Computed values

- BaYAgF6 in P-31c: r²SCAN G 10.8 GPa, Young modulus 30.2 GPa, Poisson ratio (ν) 0.39, crystallographic density D_x 4.27 g/cm³, bulk modulus B 45.4 GPa, elastic anisotropy index Aᵁ 3.0
- Cd2GeAs4(100) covered by PbS(111): r²SCAN+rVV10 work of separation per unit area 0.44 J m⁻², shortest interatomic distance across the interface 3.03 Å, interfacial dipole -0.85 eV
- Ni3Pt4B2 in C2/m: r²SCAN bandwidth of hyperbolic dispersion 0.00 eV, ⟨ε_2^inter⟩ (800–2500 nm) 54
- SrO3(100) surface in Aea2, film thickness 11.7 Å: r²SCAN+SOC E_vac − E_CBM 1.44 eV
- NaIn(IO3)4 in P2_1/c: HSE06 calculated band gap 4.51 eV
- HoAu in Cmcm: r²SCAN product of resistivity and electron mean free path along the least favourable axis 17.1 ×10⁻¹⁶ Ω m²
- Au4ZnSn in P2/m: r²SCAN stiffness matrix element C46 7.5 GPa
- Y4Ni2InSn4 in P-1: SOGGA11 electronic DOS in a window of about ±0.4 eV centered on the Fermi energy 0.478 states/eV per atom